Compound  Space group  Theory  Result
AuCuTl2Se4  I-4  r2SCAN+rVV10  E_hull 88 meV/atom; cohesive energy (E_coh) 3.11 eV per atom; DOS at EF 0.04 per eV per atom; γ_bare 0.80 mJ/(mol K²); density ρ 7.64 g/cc; formation energy with SOC -0.171 eV per atom
monoclinic indium orthoniobate (InNbO4)  -  PBEsol  lowest optical phonon frequency at Γ (imaginary shown as negative) 115.9 1/cm; isotropically averaged linear thermal expansion coefficient (TEC) at 300 K 4.186 ppm/K; mean Gruneisen parameter ⟨γ⟩ (300 K) 0.829; constant-pressure heat capacity at 300 K 115.08 J/(mol K); 298.15 K entropy 114.48 J/(mol K)
Sc6As3P2S  C2/m  r²SCAN  E_hull 7 meV/atom; cohesive energy (E_coh) 5.28 eV per atom; DOS at EF 0.17 per eV per atom; γ_bare 4.9 mJ/(mol K²); density ρ 4.18 g/cc
ZnTi3  Pmmn  r²SCAN  E_hull 34 meV/atom; cohesive energy (E_coh) 3.98 eV per atom; DOS at EF 0.65 per eV per atom; γ_bare 6.08 mJ/(mol K²); density ρ 5.35 g/cc